r2SCAN meta-GGA run on Cu3Au-type Ir3Ta finished: largest phonon frequency in the Brillouin zone = 220 cm^-1, average phonon frequency = 146 cm^-1, first-moment Debye temperature = 281 K, largest frequency gap in the phonon band structure = 0 cm^-1, zero-point energy (ZPE) = 27.2 meV per atom, specific heat cv at 298 K = 0.126 kJ/(kg K)
r²SCAN+U run on Mn2CoO4 (I41/amd, No. 141) finished: largest phonon frequency in the Brillouin zone = 689 cm^-1, highest long-wavelength LO phonon frequency ωLO = 681 cm^-1, average phonon frequency = 363 cm^-1, first-moment Debye temperature = 697 K, largest frequency gap in the phonon band structure = 0 cm^-1, zero-point energy (ZPE) = 67.5 meV per atom
r²SCAN+rVV10 run on InCuSe2 (I-42m, No. 121) finished: largest phonon frequency in the Brillouin zone = 308 cm^-1, highest long-wavelength LO phonon frequency ωLO = 307 cm^-1, average phonon frequency = 137 cm^-1, first-moment Debye temperature = 263 K, largest frequency gap in the phonon band structure = 71 cm^-1, zero-point energy (ZPE) = 25.5 meV per atom [experiment: InCuSe2 (I-42d): Debye temperature 222 K]
r2SCAN meta-GGA run on Bi2ZnSnO6 (P21/c) finished: largest phonon frequency in the Brillouin zone = 606 cm^-1, highest long-wavelength LO phonon frequency ωLO = 606 cm^-1, average phonon frequency = 274 cm^-1, first-moment Debye temperature = 526 K, largest frequency gap in the phonon band structure = 0 cm^-1, zero-point energy (ZPE) = 51.0 meV per atom
r2SCAN meta-GGA run on ZnMn3C (Pm-3m, No. 221) finished: largest phonon frequency in the Brillouin zone = 661 cm^-1, average phonon frequency = 269 cm^-1, first-moment Debye temperature = 515 K, largest frequency gap in the phonon band structure = 247 cm^-1, zero-point energy (ZPE) = 50.0 meV per atom, specific heat cv at 298 K = 0.434 kJ/(kg K)
r²SCAN+U run on CrInCu2O4 (P-3m1, No. 164) finished: largest phonon frequency in the Brillouin zone = 736 cm^-1, average phonon frequency = 340 cm^-1, first-moment Debye temperature = 653 K, largest frequency gap in the phonon band structure = 63 cm^-1, zero-point energy (ZPE) = 63.3 meV per atom, specific heat cv at 298 K = 0.433 kJ/(kg K)